First-principles data

RuBr2F2 (Cmmm) was studied in r2SCAN+rVV10, where its mass per unit volume equals 5.10 g/cm3, its energy relative to the most stable decomposition products equals -58 meV per atom and its cohesive energy (E_coh) equals 3.49 eV atom⁻¹.